First-principles data

Q: What does r2SCAN meta-GGA give for FeSiN$_{2}$ (Pna2$_{1}$)?
A: The largest altermagnetic band splitting is 0.04 eV, the average altermagnetic (AM) splitting of opposite-spin bands is 0.008 eV and the stabilization energy of the best altermagnetic state over the best non-altermagnetic state is 29.0 meV per magnetic atom.

Task: estimate the r2SCAN meta-GGA result for MnGeO4 (I41md).
Answer: largest altermagnetic band splitting 0.38 eV, average altermagnetic (AM) splitting of opposite-spin bands 0.079 eV and stabilization energy of the best altermagnetic state over the best non-altermagnetic state 0.0 meV per magnetic atom

Task: estimate the r2SCAN+U result for GaVF$_{3}$ (Imma).
Answer: largest altermagnetic band splitting 0.05 eV, average altermagnetic (AM) splitting of opposite-spin bands 0.007 eV and stabilization energy of the best altermagnetic state over the best non-altermagnetic state 5.6 meV per magnetic atom